Calculated properties

r2SCAN run on Ga₂Co (Fddd, #70) finished: plasma frequency ωp = 3.89 eV, root-mean-square Fermi velocity = 4.11 ×10⁵ m/s, electrical resistivity times electron MFP = 14.5 ×10⁻¹⁶ Ω m², lowest Drude plasma frequency = 3.31 eV, highest plasma frequency ωp in any direction = 4.69 eV, best-axis ρλ = 11.5 ×10⁻¹⁶ Ω m²
r2SCAN run on Ca2N2F (C2/c), -2% biaxial strain in the (001) plane finished: average volume per atom = 14.3 Å³ per atom
r2SCAN run on CuAl3Se5 (P1) finished: principal component of the electric field gradient at the copper site = 2.43 ×10²¹ V/m², asymmetry parameter η of the Cu EFG tensor = 0.53, abs(CQ) for Cu = 12.9 MHz, highest nuclear quadrupole resonance frequency of copper = 6.77 MHz
r2SCAN run on PdPt3In4 (R3) finished: n(Pd 4d) per atom summed over filled states = 9.4, occupied Pd 4d band centre relative to EF = -3.02 eV, n(Pt 5d) per atom summed over filled states = 9.1, occupied Pt 5d band centre relative to EF = -3.22 eV, n(In 5s) per atom summed over filled states = 1.0, occupied In 5s band centre relative to EF = -6.37 eV
r2SCAN run on Ga₃Y₄Si (Pmm2, #25) finished: net magnetization = 0.077 T, spin polarisation P(EF) = 7 %
HSE06 run on GaCu₂LaSr₂O₇ (Ima2, #46) finished: calculated minimum vertical gap between the valence and conduction bands = 3.15 eV
MACE-MPA-0 (machine-learned potential) run on Pd₃Fe₄ (I4/mmm, #139) finished: wavenumber of the lowest-lying optical phonon at the Brillouin zone centre (negative if imaginary) = 66.45 1/cm
r2SCAN run on MgAgAu2Zn (P21/m) finished: nearest-neighbour Au–Zn distance = 2.65 Å, nearest-neighbour Ag–Zn distance = 2.72 Å, nearest-neighbour Mg–Au distance = 2.79 Å